First-principles data

| Formula | Symmetry | Method | Minimum over directions of the r2SCAN phonon-limited resistivity ρ at 300 K [μΩ cm] | Resistivity ratio of the least conductive to the most conductive direction at the r2SCAN level | Phonon-limited resistivity at 77 K from the Ziman formula (r2SCAN) [μΩ cm] | Temperature coefficient of the phonon-limited resistivity at 300 K in r2SCAN [% per K] | τ_Drude(300 K) [fs] | ħω_p (r²SCAN) [eV] |
|---|---|---|---|---|---|---|---|---|
| Ti3Ta2C4 | P-3m1 | DFT (r2SCAN) | 17.87 | 1.09 | 1.32 | 0.495 | 18.7 | 3.78 |